Simulation summary

L12 PtNi3 (Pm-3m); DFT-PBEsol; conventional cell volume (4 atoms): 46.63 Å³
Fe2Co7 (P-31m); DFT-PBEsol; cell volume V: 95.20 Å³; number of atoms in the cell: 9; volume per atom: 10.58 Å³
CdAl2S2O2 (Imma); DFT (r2SCAN); cell volume V: 399.7 Å³; number of atoms in the cell: 28
MgCo4(TeO3)4Cl2 (C2/c); r²SCAN+U+rVV10; unit-cell volume (Z = 4): 1366 Å³; volume per atom: 14.85 Å³
CsGdFeO3 (P21/m); r²SCAN+U; volume of the conventional unit cell: 226.6 Å³; number of formula units Z: 2
Cd2Pb2BiAs3 (C2); r²SCAN+rVV10; cell volume: 503.8 Å³; number of atoms in the cell: 16
Sr2MgO2I2 (C2/m); DFT-PBEsol; cell volume (14 atoms): 338.4 Å³
Mg3Hg2O5 (C2/m); hybrid DFT (HSE06); unit cell volume: 228.6 Å³; number of atoms in the cell: 20